DFT results

C12H7CuN6O2 [P21] by r2SCAN+rVV10 => unit-cell volume 635.6 Å³, number of atoms in the cell 56
BaNiSi [Pnma] by r2SCAN+rVV10 => unit-cell volume (Z = 4) 290.8 Å³, volume per atom 24.23 Å³
Na7Fe2O2F9 [C2/m] by r2SCAN+U => unit-cell volume 542.4 Å³, number of formula units Z 2, volume per atom 13.56 Å³
Mo6Co7 [R-3m] by SevenNet-0 (machine-learned potential) => unit-cell volume (hexagonal axes, 39 atoms) 498.1 Å³